Simulation summary

Calculations on LaScSe₃ (Pnma) with r2SCAN+rVV10 yield an elastic constant C44 of 46.4 GPa, an elastic constant C55 of 35.1 GPa and an elastic constant C66 of 53.7 GPa. Calculations on La₆GeSb₅ (C2/m) with r2SCAN+rVV10 yield an elastic constant C46 of 19.4 GPa. With r²SCAN, we obtain for LaNb₆Sn₆ (P6/mmm) an elastic constant C11 of 238 GPa, an elastic constant C12 of 77.9 GPa, an elastic constant C13 of 64.3 GPa, an elastic constant C33 of 240 GPa and an elastic constant C44 of 78.0 GPa. With r²SCAN, we obtain for Ca₄IrPd (C2/c) (remark: elastically unstable) an elastic constant C44 of 14.7 GPa, an elastic constant C55 of 16.0 GPa, an elastic constant C66 of -0.1 GPa, an elastic constant C15 of 4.8 GPa, an elastic constant C25 of 0.2 GPa and an elastic constant C35 of 0.3 GPa. With r²SCAN, we obtain for Ba₈Pt₃Au₂ (C2/m) an elastic constant C46 of -0.6 GPa. With r2SCAN+rVV10, we obtain for C₂₀H₁₂CuN₂O₄ (C2/c) an elastic constant C44 of 1.7 GPa, an elastic constant C55 of 1.6 GPa, an elastic constant C66 of 28.3 GPa, an elastic constant C15 of -1.7 GPa, an elastic constant C25 of -1.5 GPa and an elastic constant C35 of -1.2 GPa. Calculations on C₇H₅CuN₅O₃ (P1̄) with r2SCAN+rVV10 yield an elastic constant C24 of -14.0 GPa, an elastic constant C25 of -9.9 GPa, an elastic constant C26 of 11.1 GPa, an elastic constant C34 of -8.3 GPa, an elastic constant C35 of -2.3 GPa and an elastic constant C36 of 7.2 GPa. With r2SCAN+rVV10, we obtain for artroeite (PbAl(OH)₂F₃) an elastic constant C11 of 152 GPa, an elastic constant C12 of 39.2 GPa, an elastic constant C13 of 45.3 GPa, an elastic constant C22 of 64.8 GPa, an elastic constant C23 of 37.6 GPa and an elastic constant C33 of 129 GPa. With r²SCAN, we obtain for Ba8Zn2In3 (P2/m) an elastic constant C44 of 2.7 GPa, an elastic constant C55 of 6.0 GPa, an elastic constant C66 of 4.7 GPa, an elastic constant C15 of -4.1 GPa, an elastic constant C25 of 0.2 GPa and an elastic constant C35 of 4.3 GPa. With r²SCAN, we obtain for Rb₂Au₃Tl (Pmma) an elastic constant C11 of 53.1 GPa, an elastic constant C12 of 17.9 GPa, an elastic constant C13 of 24.3 GPa, an elastic constant C22 of 49.0 GPa, an elastic constant C23 of 27.4 GPa and an elastic constant C33 of 44.0 GPa. With r2SCAN+U, we obtain for LiWF6 (P-1) an elastic constant C11 of 37.1 GPa, an elastic constant C12 of -6.9 GPa, an elastic constant C13 of 13.9 GPa, an elastic constant C22 of 32.2 GPa, an elastic constant C23 of 13.2 GPa and an elastic constant C33 of 62.5 GPa. Calculations on C15H13MnNO5 (P-1) with r2SCAN+rVV10 yield an elastic constant C11 of 29.7 GPa, an elastic constant C12 of 10.4 GPa, an elastic constant C13 of 14.1 GPa, an elastic constant C22 of 37.4 GPa, an elastic constant C23 of 26.1 GPa and an elastic constant C33 of 72.9 GPa. Calculations on sodium thallide (Cmcm) with r²SCAN (remark: elastically unstable) yield an elastic constant C44 of -8.7 GPa, an elastic constant C55 of 6.9 GPa and an elastic constant C66 of 9.2 GPa. Calculations on Ba₄BiAsO (Cmcm) with r2SCAN+rVV10 yield an elastic constant C11 of 74.8 GPa, an elastic constant C12 of 23.8 GPa, an elastic constant C13 of 24.9 GPa, an elastic constant C22 of 63.6 GPa, an elastic constant C23 of 20.4 GPa and an elastic constant C33 of 74.1 GPa. With r2SCAN+rVV10, we obtain for Cs₂Bi₂MnS₅ (Pnma) an elastic constant C11 of 52.0 GPa, an elastic constant C12 of 23.0 GPa, an elastic constant C13 of 20.3 GPa, an elastic constant C22 of 65.7 GPa, an elastic constant C23 of 19.3 GPa and an elastic constant C33 of 57.4 GPa. With r²SCAN, we obtain for lanthanum orthoantimonate (C2/c) an elastic constant C46 of -11.3 GPa. Calculations on Mn₃Al₅ (Cmmm) with r²SCAN yield an elastic constant C44 of 104 GPa, an elastic constant C55 of 108 GPa and an elastic constant C66 of 103 GPa. With r²SCAN, we obtain for Bi₂Pd₃RhO₈ (P1̄) an elastic constant C11 of 160 GPa, an elastic constant C12 of 86.6 GPa, an elastic constant C13 of 63.4 GPa, an elastic constant C22 of 254 GPa, an elastic constant C23 of 91.1 GPa and an elastic constant C33 of 193 GPa. Calculations on Na₄Cd₂Si₃O₁₀ (C2/c) with r²SCAN yield an elastic constant C46 of 2.3 GPa. Calculations on C₄H₇CdN₃O₆S (P1̄) with r2SCAN+rVV10 yield an elastic constant C44 of 10.5 GPa, an elastic constant C55 of 11.7 GPa, an elastic constant C66 of 16.0 GPa, an elastic constant C14 of -3.5 GPa, an elastic constant C15 of -0.1 GPa and an elastic constant C16 of -3.0 GPa. Calculations on Sr5CaO6 (C2/m) with r²SCAN yield an elastic constant C46 of 4.9 GPa. Calculations on Er3O2F5 (Pnma) with r²SCAN yield an elastic constant C11 of 230 GPa, an elastic constant C12 of 73.1 GPa, an elastic constant C13 of 98.0 GPa, an elastic constant C22 of 187 GPa, an elastic constant C23 of 73.2 GPa and an elastic constant C33 of 193 GPa. With r²SCAN, we obtain for Ru2ZrAl (Fm-3m) an elastic constant C11 of 334 GPa, an elastic constant C12 of 137 GPa and an elastic constant C44 of 76.1 GPa. Calculations on SrAs₂O₄ (C2) with r2SCAN+rVV10 (remark: elastically unstable) yield an elastic constant C46 of -0.7 GPa. With r²SCAN, we obtain for PuWC₂ (Pnma) an elastic constant C11 of 423 GPa, an elastic constant C12 of 121 GPa, an elastic constant C13 of 144 GPa, an elastic constant C22 of 301 GPa, an elastic constant C23 of 150 GPa and an elastic constant C33 of 411 GPa. Calculations on CaMn7O12 (Im-3) with r2SCAN+U yield an elastic constant C11 of 299 GPa, an elastic constant C12 of 151 GPa and an elastic constant C44 of 89.0 GPa. Calculations on C₁₃H₁₂O₂ (P1̄) with r2SCAN+rVV10 yield an elastic constant C44 of 4.4 GPa, an elastic constant C55 of 10.6 GPa, an elastic constant C66 of 6.1 GPa, an elastic constant C14 of 0.4 GPa, an elastic constant C15 of 1.1 GPa and an elastic constant C16 of 3.7 GPa. Calculations on ZrZn₂Ga (P4/mmm) with r²SCAN yield an elastic constant C11 of 201 GPa, an elastic constant C12 of 76.8 GPa, an elastic constant C13 of 66.3 GPa, an elastic constant C33 of 186 GPa, an elastic constant C44 of 81.5 GPa and an elastic constant C66 of 90.6 GPa. Calculations on ZrSiSb₂ (Pm) with r²SCAN yield an elastic constant C11 of 133 GPa, an elastic constant C12 of 71.3 GPa, an elastic constant C13 of 42.3 GPa, an elastic constant C22 of 162 GPa, an elastic constant C23 of 44.1 GPa and an elastic constant C33 of 197 GPa. Calculations on Ca₆Zn₂O (P2₁/c) with r²SCAN yield an elastic constant C44 of 25.1 GPa, an elastic constant C55 of 17.9 GPa, an elastic constant C66 of 12.2 GPa, an elastic constant C15 of -0.6 GPa, an elastic constant C25 of -5.6 GPa and an elastic constant C35 of 1.4 GPa. With r²SCAN, we obtain for YCo₃B₂ (P6/mmm) an elastic constant C11 of 402 GPa, an elastic constant C12 of 98.3 GPa, an elastic constant C13 of 131 GPa, an elastic constant C33 of 335 GPa and an elastic constant C44 of 144 GPa. With r²SCAN, we obtain for SrPd4Si4 (I4/m) an elastic constant C11 of 163 GPa, an elastic constant C12 of 114 GPa, an elastic constant C13 of 59.9 GPa, an elastic constant C33 of 275 GPa, an elastic constant C44 of 27.9 GPa and an elastic constant C66 of 62.8 GPa.